Simulation summary

r²SCAN shifted to the HSE06 gap predicts that silicon dioxide in Cmc2₁, #36 has a threshold energy for direct absorption of 1 per micrometer of 9.19 eV, a computed energy difference ΔE (absorption onset minus band gap) of 1.61 eV, a threshold energy for direct absorption of 10 per micrometer of 9.52 eV, an optical absorption coefficient for vertical transitions at a wavelength of 589 nm of 0.00 per μm and a theoretical maximum power conversion efficiency of a 0.5 μm thick solar cell from direct absorption of 0.0 %.
r²SCAN+rVV10 shifted to the HSE06 gap predicts that FrGaSe₂ (francium gallium selenide) in C2/c, #15 has a threshold energy for direct absorption of 1 per micrometer of 3.58 eV, a computed energy difference ΔE (absorption onset minus band gap) of 0.19 eV, a threshold energy for direct absorption of 10 per micrometer of 4.02 eV, an optical absorption coefficient for vertical transitions at a wavelength of 589 nm of 0.00 per μm and a theoretical maximum power conversion efficiency of a 0.5 μm thick solar cell from direct absorption of 0.9 %.
r²SCAN shifted to the HSE06 gap predicts that scheelite-type lead(II) tungstate has a threshold energy for direct absorption of 1 per micrometer of 4.55 eV, a computed energy difference ΔE (absorption onset minus band gap) of 0.12 eV, a threshold energy for direct absorption of 10 per micrometer of 4.57 eV, an optical absorption coefficient for vertical transitions at a wavelength of 589 nm of 0.00 per μm and a theoretical maximum power conversion efficiency of a 0.5 μm thick solar cell from direct absorption of 0.0 %.
r²SCAN shifted to the HSE06 gap predicts that Am1 O8 P2 Rb3 in P3̄m1, #164 has a threshold energy for direct absorption of 1 per micrometer of 5.20 eV, a computed energy difference ΔE (absorption onset minus band gap) of 1.69 eV, a threshold energy for direct absorption of 10 per micrometer of 5.27 eV, an optical absorption coefficient for vertical transitions at a wavelength of 589 nm of 0.00 per μm and a theoretical maximum power conversion efficiency of a 0.5 μm thick solar cell from direct absorption of 0.1 %.
r²SCAN shifted to the HSE06 gap predicts that SrLa₂O₄ (strontium lanthanum oxide) in Cmcm, #63 has a threshold energy for direct absorption of 1 per micrometer of 4.60 eV, a computed energy difference ΔE (absorption onset minus band gap) of 0.55 eV, a threshold energy for direct absorption of 10 per micrometer of 5.79 eV, an optical absorption coefficient for vertical transitions at a wavelength of 589 nm of 0.00 per μm and a theoretical maximum power conversion efficiency of a 0.5 μm thick solar cell from direct absorption of 0.0 %.
r²SCAN shifted to the HSE06 gap gives Al4 La4 O15 Sr1 Ti1 in Pmma, #51 a threshold energy for direct absorption of 1 per micrometer of 4.21 eV, a computed energy difference ΔE (absorption onset minus band gap) of 0.47 eV, a threshold energy for direct absorption of 10 per micrometer of 5.21 eV, an optical absorption coefficient for vertical transitions at a wavelength of 589 nm of 0.00 per μm and a theoretical maximum power conversion efficiency of a 0.5 μm thick solar cell from direct absorption of 0.0 %.
r²SCAN+rVV10 shifted to the HSE06 gap gives K2CeCl8 in C2/m a threshold energy for direct absorption of 1 per micrometer of 3.22 eV, a computed energy difference ΔE (absorption onset minus band gap) of 0.21 eV, a threshold energy for direct absorption of 10 per micrometer of 3.59 eV, an optical absorption coefficient for vertical transitions at a wavelength of 589 nm of 0.00 per μm and a theoretical maximum power conversion efficiency of a 0.5 μm thick solar cell from direct absorption of 2.5 %.
r²SCAN shifted to the HSE06 gap gives RbLiTeO4 in I-4 a threshold energy for direct absorption of 1 per micrometer of 5.09 eV, a computed energy difference ΔE (absorption onset minus band gap) of 0.14 eV, a threshold energy for direct absorption of 10 per micrometer of 5.51 eV, an optical absorption coefficient for vertical transitions at a wavelength of 589 nm of 0.00 per μm and a theoretical maximum power conversion efficiency of a 0.5 μm thick solar cell from direct absorption of 0.0 %.
r²SCAN+rVV10 shifted to the HSE06 gap gives Br8 Ge3 K2 in C2/m, #12 a threshold energy for direct absorption of 1 per micrometer of 3.76 eV, a computed energy difference ΔE (absorption onset minus band gap) of 0.37 eV, a threshold energy for direct absorption of 10 per micrometer of 3.94 eV, an optical absorption coefficient for vertical transitions at a wavelength of 589 nm of 0.00 per μm and a theoretical maximum power conversion efficiency of a 0.5 μm thick solar cell from direct absorption of 0.5 %.
r²SCAN+U+rVV10 shifted to the HSE06 gap gives ZnCr₂F₁₂ (zinc chromium fluoride) in P1̄, #2 a threshold energy for direct absorption of 1 per micrometer of 2.83 eV, a computed energy difference ΔE (absorption onset minus band gap) of 0.08 eV, a threshold energy for direct absorption of 10 per micrometer of 3.05 eV, an optical absorption coefficient for vertical transitions at a wavelength of 589 nm of 0.00 per μm and a theoretical maximum power conversion efficiency of a 0.5 μm thick solar cell from direct absorption of 5.0 %.
r²SCAN+rVV10 shifted to the HSE06 gap predicts that Rb3CeEr2S6 in C2/m (remark: 4f levels left out) has a threshold energy for direct absorption of 1 per micrometer of 3.22 eV, a computed energy difference ΔE (absorption onset minus band gap) of 0.24 eV, a threshold energy for direct absorption of 10 per micrometer of 5.48 eV, an optical absorption coefficient for vertical transitions at a wavelength of 589 nm of 0.00 per μm and a theoretical maximum power conversion efficiency of a 0.5 μm thick solar cell from direct absorption of 2.2 %.
r²SCAN shifted to the HSE06 gap + spin-orbit coupling gives BiGaCl₄ (bismuth gallium chloride) in C2/c, #15 a threshold energy for direct absorption of 1 per micrometer of 2.82 eV, a computed energy difference ΔE (absorption onset minus band gap) of 0.14 eV, a threshold energy for direct absorption of 10 per micrometer of 2.96 eV, an optical absorption coefficient for vertical transitions at a wavelength of 589 nm of 0.00 per μm and a theoretical maximum power conversion efficiency of a 0.5 μm thick solar cell from direct absorption of 6.4 %.
r²SCAN+U shifted to the HSE06 gap predicts that RbTiF₄ (rubidium titanium fluoride) in Cmcm, #63 has a threshold energy for direct absorption of 1 per micrometer of 5.36 eV, a computed energy difference ΔE (absorption onset minus band gap) of 1.91 eV, a threshold energy for direct absorption of 10 per micrometer of 5.39 eV, an optical absorption coefficient for vertical transitions at a wavelength of 589 nm of 0.00 per μm and a theoretical maximum power conversion efficiency of a 0.5 μm thick solar cell from direct absorption of 0.0 %.
r²SCAN+rVV10 shifted to the HSE06 gap predicts that C₁₀H₈O₅ in P1̄, #2 has a threshold energy for direct absorption of 1 per micrometer of 4.00 eV, a computed energy difference ΔE (absorption onset minus band gap) of 0.00 eV, a threshold energy for direct absorption of 10 per micrometer of 4.06 eV, an optical absorption coefficient for vertical transitions at a wavelength of 589 nm of 0.00 per μm and a theoretical maximum power conversion efficiency of a 0.5 μm thick solar cell from direct absorption of 0.0 %.
r²SCAN+U shifted to the HSE06 gap gives K2 Mo1 O6 P1 in Fmm2, #42 a threshold energy for direct absorption of 1 per micrometer of 3.08 eV, a computed energy difference ΔE (absorption onset minus band gap) of 0.08 eV, a threshold energy for direct absorption of 10 per micrometer of 3.14 eV, an optical absorption coefficient for vertical transitions at a wavelength of 589 nm of 0.00 per μm and a theoretical maximum power conversion efficiency of a 0.5 μm thick solar cell from direct absorption of 1.7 %.
r²SCAN+rVV10 shifted to the HSE06 gap predicts that RbSrIrCl₆ (rubidium strontium iridium chloride) in P312, #149 has a threshold energy for direct absorption of 1 per micrometer of 3.90 eV, a computed energy difference ΔE (absorption onset minus band gap) of 0.13 eV, a threshold energy for direct absorption of 10 per micrometer of 5.83 eV, an optical absorption coefficient for vertical transitions at a wavelength of 589 nm of 0.00 per μm and a theoretical maximum power conversion efficiency of a 0.5 μm thick solar cell from direct absorption of 0.1 %.